{"formula": "TiFe4Ga", "sg": "F-43m", "xc": "DFT (PBEsol)", "current-weighted electron mean free path at 300 K [nm]": 5.6, "transport spin polarization P (majority minus minority) [%]": 14}
{"formula": "MnPd7Ge2", "sg": "I4/mmm", "xc": "DFT (PBEsol)", "current-weighted electron mean free path at 300 K [nm]": 16, "absolute spin polarisation of the current [%]": 0.0}
{"formula": "FePd5", "sg": "Cmmm", "xc": "DFT (PBEsol)", "current-weighted electron mean free path at 300 K [nm]": 37, "transport spin polarization P (majority minus minority) [%]": 75}